* BaDyCuTe3 (barium dysprosium copper telluride) (space group Cmcm): r²SCAN electron-phonon coupling λ with 0.05 holes per atom in r2SCAN 0.152, logarithmic mean energy of the phonons that couple with 0.05 holes per atom in r2SCAN 7.8 meV, superconducting temperature by anisotropic theory with 0.05 holes per atom in r2SCAN 0.0 K, superconducting temperature with 0.05 holes per atom in r2SCAN 0.0 K